{"formula": "keithconnite (Pd20Te7)", "xc": "r²SCAN", "Pd 4d partial density of states at the Fermi level per eV per Pd atom": 0.36, "Te 5s partial density of states at the Fermi level per eV per Te atom": 0.11, "Te 5p partial density of states at the Fermi level per eV per Te atom": 0.47}
{"formula": "MgZn2Ga", "sg": "P4/mmm", "xc": "r²SCAN", "volume per atom [Å³ per atom]": 16}